DFT results

crystal; space group; theory; result
LaMgPd₄Sb₂; R-3m, rhombohedral; r2SCAN; "d_NN(Mg–Pd) 2.57 Å; d_NN(Pd–Sb) 2.67 Å; d_NN(La–Pd) 3.20 Å"
Pb₂Y₂O₇; Fd-3m, cubic; r2SCAN; "d_NN(Pb–O) 2.15 Å; d_NN(Y–O) 2.31 Å"
LaIClF; R3m, rhombohedral; r2SCAN+rVV10; "d_NN(La–F) 2.44 Å; d_NN(Cl–F) 2.97 Å; d_NN(La–I) 3.33 Å"
Al2GeSe; I-42d; r2SCAN; "d_NN(Al–Ge) 2.43 Å; d_NN(Al–Se) 2.55 Å"
In14GaBi; P4/mmm; r2SCAN; "d_NN(In–Ga) 3.24 Å; In–In nearest-neighbor distance 3.26 Å; d_NN(In–Bi) 3.34 Å"
C₁₅H₁₀ClNO₄S; P-1, triclinic; r2SCAN+rVV10; "d_NN(H–N) 1.02 Å; d_NN(H–O) 1.02 Å; d_NN(C–H) 1.08 Å; d_NN(C–O) 1.25 Å; C–C nearest-neighbor distance 1.38 Å; d_NN(O–S) 1.44 Å"
Ho3Tm5N8; R-3m; r2SCAN; "d_NN(Tm–N) 2.40 Å; d_NN(Ho–N) 2.41 Å"
CaRhGe; P2₁/c, monoclinic; r2SCAN; "d_NN(Rh–Ge) 2.40 Å; d_NN(Ca–Rh) 2.97 Å"
Rb₂Ni(H₂P₂O₇)₂·2H₂O; P-1, triclinic; r2SCAN+U; "d_NN(H–O) 0.98 Å; d_NN(P–O) 1.50 Å; d_NN(Ni–O) 2.05 Å; d_NN(Rb–O) 2.89 Å"
Pu₂F₅; C2/c, monoclinic; r2SCAN+U; d_NN(Pu–F) 2.41 Å
LaPd₂SiP; I4mm, tetragonal; r2SCAN; "d_NN(Si–P) 2.31 Å; d_NN(Pd–Si) 2.46 Å; d_NN(La–P) 3.17 Å"
Mn5As; C2/m; r2SCAN; "Mn–Mn nearest-neighbor distance 2.61 Å; d_NN(Mn–As) 2.68 Å"